DFT results

Ti₁₃Se₁₂S₁₄ (P3̄m1, no. 164); r2SCAN+rVV10; formation energy -1.38 eV per atom
BaBe₂(BO₃)₂ (Fddd, no. 70), at 600 K; r2SCAN; lattice thermal conductivity within one 100 nm grain (a) 1.9 W/(m K); lattice thermal conductivity within one 100 nm grain (b) 1.9 W/(m K); lattice thermal conductivity within one 100 nm grain (c) 3.7 W/(m K)
ZrP2S6 (P42/m), at 600 K; r2SCAN; cubic forces at classical thermal displacements percent of harmonic 21; four phonon percent of heat carrying phonons scattering 15; tunnelling percent of conductivity 20
2H-MoS2 (P63/mmc), C on S's site next to N on S's site; HSE06; binding energy (positive if they attract) (Fermi level at the valence band's top) 0.60 eV; binding energy (positive if they attract) (Fermi level at mid-gap) 0.80 eV; binding energy (positive if they attract) (between neutral defects) 0.60 eV
Sc₂ZnN (Cmcm, no. 63); r2SCAN; shear modulus 57.2 GPa; Young's modulus 147 GPa; Poisson ratio 0.29; density 4.67 g/cm³; hydrostatic bulk modulus 114 GPa; universal anisotropy index 4.9
CuCo₂(AsO₄)₂ (P1̄, no. 2); r2SCAN+U; distance to the next valence band of its spin 0.14 eV
CuZn₂InSe₄ (I4̄2m, no. 121); r2SCAN; strongest infrared line 195 cm-1; strongest infrared line's intensity 541 km/mol; total infrared intensity 1250 km/mol; highest polar longitudinal frequency 234 cm-1
2H-NbS₂, +2.4% biaxial strain in the (0001) plane; LDA (VWN)+SOC; calculated band gap 0.00 eV; vs lab value: unstrained NbS2 (2H, P63/mmc): band gap 0 eV (a metal, no gap)
non-crystalline zirconium-aluminum-oxygen (18.2 at.% Zr, 18.2 at.% Al and 63.6 at.% O), interstitial Co atom, mean over sites; r2SCAN (remark: the same calculation in HSE06 failed its lab check; a learned potential made the glass); transition level above valence band (+4/+3) -0.30 eV; transition level above valence band (+3/+2) 0.79 eV; transition level above valence band (+2/+1) 2.31 eV; transition level above valence band (+1/0) 3.36 eV
LaScZnGa (F-43m); r2SCAN; calculated band gap 0.00 eV
Li8Ti3TaN8 (P-3m1); r2SCAN; formation energy -1.19 eV per atom
Li₇TaO₆ (R3, no. 146), +1.5% shear strain between [11-20] and [1-100]; vdW-DF-C09; calculated band gap 4.37 eV